crystal & symmetry & theory & S_vib(50 K) [J/(mol K)] & S_vib(100 K) [J/(mol K)] & S_vib(200 K) [J/(mol K)] & S_vib(298 K) [J/(mol K)] & S_vib(600 K) [J/(mol K)] & S_vib(1000 K) [J/(mol K)] & lab value \\
\hline
hexagonal Zn4KSbO7 & P6_3mc & r2SCAN meta-GGA & 22 & 83 & 200 & 294 & 491 & 650 & - \\
Ba2SrS3 & P-3m1 & r2SCAN+rVV10 & 27.0 & 82.8 & 167.4 & 223.2 & 325.8 & 401.4 & - \\
Al2Si2O5(OH)4 & Cc & r2SCAN+rVV10 & 7 & 34 & 114 & 196 & 398 & 580 & standard entropy = 197.07 J/(mol K) (dickite, 298.15 K) \\
B2 CoFe & Pm-3m & r2SCAN meta-GGA & 1.2 & 9.4 & 31.0 & 48.0 & 80.8 & 106.0 & - \\
orthorhombic Cd2MgSe3 & Imm2 & r2SCAN+rVV10 & 43.8 & 99.6 & 182.4 & 237.6 & 339.6 & 415.2 & - \\
monoclinic gadolinium sesquioxide (Gd2O3) & C2/m & r2SCAN meta-GGA & 11.5 & 36.0 & 84.0 & 122.5 & 201.5 & 263.5 & standard entropy = 151 J/(mol K) (monoclinic) \\
MgCrO4 & Cmcm & r2SCAN meta-GGA & 4.2 & 21.6 & 64.2 & 101.4 & 186.0 & 256.8 & - \\
tetragonal CCOC (Ca2CuO2Cl2) & I4/mmm & r2SCAN meta-GGA & 12.6 & 53.9 & 133.0 & 191.1 & 304.5 & 392.0 & - \\
tetragonal caesium hexatantalate (Cs8Ta6O19) & I4/m & r2SCAN meta-GGA & 185 & 393 & 716 & 964 & 1468 & 1874 & - \\
orthorhombic Cr3YBa2O7 & Pmmm & r2SCAN+U & 17 & 72 & 190 & 287 & 490 & 650 & - \\
Cs2Po & Fm-3m & r2SCAN+rVV10 & 62.7 & 109.8 & 160.5 & 190.2 & 242.4 & 280.5 & - \\
tetragonal C8H4CuN4NiS4 & P4_2/mmc & r2SCAN+rVV10 & 42 & 99 & 211 & 306 & 543 & 768 & - \\
rhombohedral OsSr3LiO6 & R-3c & r2SCAN meta-GGA & 16 & 67 & 172 & 255 & 427 & 563 & - \\
RuIrF6 & R-3 & r2SCAN meta-GGA & 12.8 & 44.8 & 113.6 & 172.0 & 295.2 & 393.6 & - \\
triclinic ordered Ba0.25Sr0.75CoO3 & P1 & r2SCAN+U & 9.0 & 29.0 & 69.0 & 103.5 & 179.0 & 240.0 & - \\
Ta4BTe8 & Pbam & r2SCAN+rVV10 & 69 & 192 & 372 & 489 & 707 & 870 & - \\